First-principles data

At the r2SCAN with independent particles and HSE06's gap, where absorption reaches 1 per μm level, MgZnGe3Te5 (space group R3m) (remark: by direct transitions alone, 0.07 eV above the indirect gap) shows a threshold energy hν for an absorption coefficient of 1 per micron of 1.46 eV.
At the r2SCAN level, orthorhombic Ag$_4$AuGa (space group Amm2) shows a volume per atom of 17.1 Å^3/atom.
According to PET-OMAD-S (machine-learned potential), K4Au2PBi (space group Amm2) has an isotropic shear modulus μ (Hill approximation) of 7.94 GPa, a Hill-averaged Young's modulus of 20.97 GPa, a Poisson's ratio (Voigt–Reuss–Hill average) of 0.320, a v$_L$ (polycrystal) of 2.391 km s⁻¹, a polycrystalline transverse sound velocity of 1.231 km s⁻¹ and a Debye temperature Θ$_D$ from the average sound velocity of 130.2 K.
At the r2SCAN level, the (001) surface of GeSe2 (space group Fdd2) shows an E$_{surf}$ of 0.21 J m-2.
At the r2SCAN+U level, triclinic Ca$_2$YFe$_4$SbO$_{12}$ (space group P$\bar{1}$) shows a nearest-neighbour bond length d(Fe–O) of 1.82 Å, a nearest-neighbour bond length d(Sb–O) of 1.97 Å, a nearest-neighbour bond length d(Y–O) of 2.32 Å and a nearest-neighbour bond length d(Ca–O) of 2.35 Å.
According to r2SCAN+rVV10, triclinic TlPuH$_2$Br$_8$ (space group P$\bar{1}$) has a single-crystal elastic constant C24 of 1.9 GPa, a single-crystal elastic constant C25 of 0.6 GPa, a single-crystal elastic constant C26 of -0.1 GPa, a single-crystal elastic constant C34 of -1.9 GPa, a single-crystal elastic constant C35 of -1.4 GPa and a single-crystal elastic constant C36 of 0.2 GPa.
At the r2SCAN level, Ca3Ni3Zn8 (space group Immm) shows a density of states at the Fermi energy of 0.50 per eV per atom.
According to r2SCAN, orthorhombic MgRhSi (space group Pnma) has a Rh-4d N(E$_F$) per eV per Rh atom of 0.41 and a Si-3p N(E$_F$) per eV per Si atom of 0.45.
At the r2SCAN level, ZrTiPd2Sn2 (space group Pm) shows a pressure coefficient of the band gap dE_g/dP of 5.5 meV/GPa, a calculated V(dE_g/dV) of -0.72 eV, a calculated volume deformation potential of the minimum direct band gap of -0.67 eV and a bulk modulus of 130 GPa.
At the r2SCAN+U shifted to the HSE06 gap level, triclinic MnCr$_3$P$_6$Te$_2$O$_{24}$ (space group P1) shows a n(589 nm) at 31° from the a axis of 1.91, an index of refraction along b at a wavelength of 589 nm of 1.94 and a n (λ = 589 nm, E at 40° to c) of 2.19.
At the HSE06 level, orthorhombic ordered Ga$_{0.5}$Al$_{0.5}$N (space group Pna2$_1$) shows a formation energy from the elements of -1.03 eV/atom.
At the r2SCAN+U level, the (001) face of monoclinic MnHP$_2$O$_7$ (space group P2$_1$/c) (terminated by Mn over HO$_4$) shows a depth of empty surface states below the conduction band minimum of 0.19 eV and a half the trace of the surface stress tensor (tensile positive) of 0.6 N/m.
According to r2SCAN, grossite (CaAl$_4$O$_7$) (T = 300 K) has a lattice contribution to the thermal conductivity parallel to a of 8.8 W/m·K, a κ$_L$ along b of 8.0 W/m·K and a LTC along the c-axis of 12 W/m·K.
At the r2SCAN and PBEsol+U level, CuFeSe2 (space group P-42m) shows an optical dielectric constant of 16.5, an ε$_{ion}$ of 2.23, a refractive index of 4.07, a linear birefringence of 0.288, a reflectivity below the band gap of 0.366 and a high-frequency polarizability α$_∞$ of 16.7 Å³ per formula unit.
According to HSE06, a randomly substituted solid solution of W(Te$_{1-x}$Se$_x$)$_2$ (x = 0.3665) (space group P6$_3$/mmc) has a calculated band gap with SOC of 1.18 eV, a calculated E$_g$ (direct) of 1.64 eV and a calculated band-gap bowing of 0.24 eV.
At the PBEsol level, monoclinic KLaHfZrO$_6$ (space group Cm) shows a direction-averaged optical dielectric constant of 3.395 and a direction-averaged n(0) of 1.843.
According to PBEsol, Sn on the Cr site ($\mathrm{Sn_{Cr}}$) (site 1 of 2) in rhombohedral CaCr$_2$HfO$_6$ (space group R3) (substitution level 1/8) has a calculated largest E$_g$ near the Fermi energy of 1.177 eV and a calculated ε(lowest unoccupied) − ε(highest occupied) of 0.000 eV.
At the r2SCAN level, orthorhombic Ca$_3$Mg$_4$Ga$_4$ (space group Immm) shows a modulus of elasticity in shear of 26.0 GPa, an elastic modulus of 65.2 GPa, a Poisson's ratio of 0.25, a mass density of 3.19 g/cm³, a bulk modulus of 43.8 GPa and a universal anisotropic index of 0.84.
At the HSE06 level, orthorhombic Ba$_2$Fe$_2$N$_3$ (space group Cmce) shows a calculated VBM–CBM gap of 0.00 eV.
At the r2SCAN level, monoclinic RhPd$_2$Pt$_6$ (space group C2/m) shows a volume per atom of 15.2 Å^3/atom.
At the r2SCAN level, the (010) face of orthorhombic CaMg$_2$Pt (space group Pnma) (terminated by Mg over CaPt) shows a change in distance of the outermost Mg atoms from the slab midplane on relaxation of -0.06 Å.
According to r2SCAN, rhombohedral Ca$_2$Al$_7$ (space group R$\bar{3}$m) has a small-sphere absorption in water over the 400–700 nm range of 10 μm²/μm³ and a small-sphere absorption in water over the 700–1350 nm range of 3.3 μm²/μm³.
At the PET-MAD-S 1.6+D3(BJ) (machine-learned potential) level, BaCaBeSb2 (space group Cmc21) (at 2 GPa) shows a lowest zone-center optical phonon frequency (negative if imaginary) of 58.24 cm⁻¹.
According to r2SCAN with HSE06 band edges, an As-site vacancy ($\mathrm{V_{As}}$) in trigonal AgAsTeO$_6$ (space group P$\bar{3}$1c) (Δμ from equilibrium with the host's decomposition products) has a formation energy in the -3 charge state with the Fermi level at the valence band maximum of 11.62 eV.
At the r2SCAN+U level, monoclinic Zn$_2$VO$_4$ (space group C2/m) shows an electron DOS effective mass of 6.3 m0, a N$_c$ at 300 K of 4e+20 cm⁻³, an energy separation to the next conduction band of the same spin of 0.07 eV, a spin splitting between the conduction band edges of 0.80 eV, a hole mass of 2.3 m0 and a hole DOS effective mass of 4.1 m0.
According to r2SCAN, tetragonal GdYCu$_2$O$_2$S$_2$ (space group P4mm) has a Gd 5d orbital occupancy per atom of 1.3, a centroid of the occupied Gd 5d PDOS (E$_{VBM}$ = 0) of -4.22 eV, a Gd 4f orbital occupancy per atom of 7.1, a centroid of the occupied Gd 4f PDOS (E$_{VBM}$ = 0) of -4.33 eV, an Y 4d orbital occupancy per atom of 1.3 and a centroid of the occupied Y 4d PDOS (E$_{VBM}$ = 0) of -4.24 eV.
At the r2SCAN level, tetragonal Y$_4$ScRu$_5$ (space group P4/mmm) shows a formation energy from the elements of -0.33 eV/atom.
According to r2SCAN+U, orthorhombic MgCoPdO$_4$ (space group Imma) (T = 600 K) has a 50% thermal conductivity accumulation frequency of 71 cm⁻¹ and a 90% thermal conductivity accumulation frequency of 172 cm⁻¹.
According to r2SCAN with HSE06 band edges, a Ta-site vacancy ($\mathrm{v_{Ta}}$) in monoclinic TaVO$_5$ (space group P2$_1$/c) (on the 4e position, fractional coordinates 0.44, 0.75, 0.8) (remark: further charges may be stable) has a transition level ε(3+/-) measured from the VBM of 1.48 eV, a transition level ε(3+/-) measured down from the CBM of 2.12 eV, a transition level ε(-/5-) measured from the VBM of 2.36 eV and a transition level ε(-/5-) measured down from the CBM of 1.24 eV.
At the PBEsol level, Ga8SbP7 (space group F-43m) shows a volume per atom of 21.1 Å^3/atom.
At the PBEsol level, Ga2AlBN4 (space group Pm) shows a direction-averaged hole mass m$_h$ (harmonic mean) of 0.618 m0.
According to HSE06 + spin-orbit coupling, holes in Bi3InO6 (space group R-3) has a Seebeck coefficient S at T = 300 K and doping concentration 1e+18 cm⁻³ of 726 uV/K, a Seebeck coefficient S at T = 300 K and doping concentration 1e+19 cm⁻³ of 528 uV/K, a Seebeck coefficient S at T = 300 K and doping concentration 1e+20 cm⁻³ of 330 uV/K and a Seebeck coefficient S at T = 300 K and doping concentration 1e+21 cm⁻³ of 133 uV/K.